Formula, Space group, Functional, Cell volume V [Å³], Number of formula units Z
Nb₂Re₂S₇Te, Pm, rVV10, 239.2, 1